Computed values

At the r2SCAN+rVV10 level, cubic CsYbCl3 in Pm-3m shows a bulk modulus B0 of 31 GPa.
At the r2SCAN level, orthorhombic HfPdAg in Cmcm shows a bulk modulus B0 of 154 GPa.
According to r2SCAN, tetragonal LaVNiP2 in I-4m2 has a bulk modulus B0 of 107 GPa.
At the r2SCAN+rVV10 level, triclinic C24H20N6O2 in P-1 shows a bulk modulus B0 of 16 GPa.
At the r2SCAN level, orthorhombic strontium metatantalate in Pnma shows a bulk modulus B0 of 137 GPa.
At the PBEsol level, Ru2CuNi in Pmm2 shows a bulk modulus B0 of 261 GPa.
According to PET-OMAD-S (machine-learned potential), tetragonal LaRh2GeP in I4mm has a bulk modulus B0 of 129 GPa.
According to SevenNet-0 (machine-learned potential), monoclinic Zr2NbVC2N2 in P2/m (2 + 2 superlattice) has a bulk modulus B0 of 259 GPa.
At the r2SCAN level, monoclinic HfZrTiPd4P4 in Pm shows a bulk modulus B0 of 153 GPa.
According to r2SCAN, CaMg4Ag in Pmma has a bulk modulus B0 of 39 GPa.
In experiments on NaNO3 (R-3c), the bulk modulus is 26.2 GPa. According to r2SCAN, nitratine (nitrate of soda) has a bulk modulus B0 of 32 GPa.
According to r2SCAN, cubic Ti4Pt4Si3Ge in P-43m has a bulk modulus B0 of 177 GPa.